| crystal | space group | system | functional | result |
|---|---|---|---|---|
| Mg4MnTe5 | I-4 | - | r²SCAN+rVV10 | total magnetic moment per atom 0.00 μ_B/atom |
| In5AlP5Sb | Pmm2 | - | r²SCAN | volume per atom 26.1 Å3/atom |
| orthorhombic CaCo5P3 | Cmcm | - | r²SCAN | total magnetic moment per atom 0.00 μ_B/atom |
| triclinic La3CoSn | P-1 | 119Sn Mössbauer parameters | r²SCAN | chemical isomer shift of tin relative to SnO2 or CaSnO3 1.83 mm/s; electric quadrupole splitting at the tin nucleus -0.56 mm/s; tin electric field gradient (Vzz) 6.10 ×10²¹ V/m²; η of the EFG at Sn 0.84 |
| C21H16N2 | P-1 | - | r²SCAN+rVV10 | effective mass of holes in the b direction 2.2 m_0; hole eff. mass (16° from ab-plane normal) 34 m_0 |
| tetragonal FeNbN | P4/nmm | - | r²SCAN with spin–orbit coupling | magnetocrystalline anisotropy energy per unit volume -1.31 MJ/m³; MAE -0.27 meV per magnetic atom; μ₀M_spin 0.77 T |
| trigonal Ti6ON | P-31c | (11-22) face | r²SCAN | work function φ 3.94 eV |
| monoclinic AlBN2 | Pm | - | HSE06 | theoretical bandgap 2.63 eV |